Task: estimate the PBEsol result for PtAu2Cu9 (P-3m1).
Answer: volume of the unit cell 151.5 Å³, number of formula units Z 1 and volume per atom 12.63 Å³

Task: estimate the r2SCAN+U+rVV10 result for K2LiFeCl6 (potassium lithium iron chloride) (I4/mcm).
Answer: volume of the unit cell (Z = 4) 933.2 Å³

Q: What does r2SCAN+SOC give for WN (tungsten nitride) (Pm-3m)?
A: The volume of the unit cell is 68.88 Å³ and the number of formula units Z is 3.

Task: estimate the PW91 result for HgZn2S2Se (Imm2).
Answer: volume of the unit cell 285.1 Å³ and number of formula units Z 2

Task: estimate the LDA result for perovskite HoCoO3.
Answer: volume of the unit cell (20 atoms) 192.8 Å³

Task: estimate the MACE-MPA-0 (machine-learned potential) result for Nb15Ga (Pm-3m).
Answer: volume of the unit cell 287.7 Å³ and number of atoms in the cell 16

Q: What does revPBE give for antifluorite Mg2Sn (Fm-3m)?
A: The volume of the unit cell (Z = 4) is 324.4 Å³ and the volume per atom is 27.03 Å³.

Task: estimate the r2SCAN result for B-type Sc2O3 (C2/m).
Answer: volume of the unit cell 332.2 Å³, number of atoms in the cell 30 and volume per atom 11.07 Å³